DFT results

| Crystal | Symmetry | Theory | Remark | Formation energy [eV per atom] |
|---|---|---|---|---|
| AlPtCaBa | R3m | MS-B86bl | doubtful: it includes the strain energy of another functional's geometry | -0.61 |
| Rb3O4F | I4/mmm | DFT-LDA | - | -1.43 |
| HgAg₂GeSe₃S | Cm | r2SCANh | - | -0.29 |
| Sr2Zn3Si | Fmmm | r²SCAN | - | -0.35 |
| Bi3SbSe6 | R3m | r2SCAN+D3(BJ)+SOC | - | -0.32 |
| Ba4Mn3CmO12 | C2/m | r2SCAN+U | - | -2.69 |
| Ge₃Te₄ | Pna2₁ | HSEsol | - | -0.01 |
| Sr2Pd5Ga5 | Pmmm | r²SCAN | - | -0.68 |
| IrRh₆Ta | P4/mmm | r²SCAN | - | -0.27 |
| Ga₂GeSe | I4̄2d | GGA-PBEsol | - | -0.27 |
| CrBeNaSe₃ | Cmcm | r²SCAN | - | -0.98 |
| PuTl₃Cl₆ | P2₁/c | r2SCAN+rVV10 | - | -1.72 |